Simulation summary

| formula | symmetry | functional | unscreened free-electron (Drude) plasma energy [eV] | lowest principal unscreened plasma frequency [eV] | energy of the lowest plasmon mode [eV] | quasi-static Q_LSPR (−ε_1/ε_2) at 633 nm | absorptance averaged over the solar spectrum in the opaque limit [%] |
|---|---|---|---|---|---|---|---|
| InTiSe2 | R-3m | r2SCAN | 4.18 | 2.15 | 7.07 | 0.23 | 46 |